- cubic InRu2Sc (space group #225): r2SCAN meta-GGA magnetic moment 0.39 μB per formula unit
- orthorhombic GePtZn (space group #62): r2SCAN meta-GGA magnetic moment 0.00 μB/formula unit
- orthorhombic ZrB (zirconium monoboride) (space group #63): r2SCAN meta-GGA (remark: the magnetic order is undecided) net moment 0.2 μB per formula unit
- tetragonal Ag2AsMn2Sb (space group #99): DFT (PBEsol) magnetic moment 0.20 μB per formula unit